First-principles data

Q: What does DFT-r2SCAN give for Ga2AgMg (C2/c)?
A: The small-sphere absorption in water over the 400–700 nm range is 8.1 μm²/μm³ and the small-sphere absorption in water over the 700–1350 nm range is 2.1 μm²/μm³.

Task: estimate the DFT-r2SCAN result for InPd2Li (I4/mmm).
Answer: small-sphere absorption in water over the 400–700 nm range 27 μm²/μm³ and small-sphere absorption in water over the 700–1350 nm range 4.0 μm²/μm³

Task: estimate the DFT-r2SCAN result for HfTe (I4_1md).
Answer: small-sphere absorption in water over the 400–700 nm range 13 μm²/μm³ and small-sphere absorption in water over the 700–1350 nm range 4.5 μm²/μm³

Q: What does DFT-r2SCAN give for Fe3VNb2 (P6_3/mmc)?
A: The small-sphere absorption in water over the 400–700 nm range is 11 μm²/μm³ and the small-sphere absorption in water over the 700–1350 nm range is 3.1 μm²/μm³.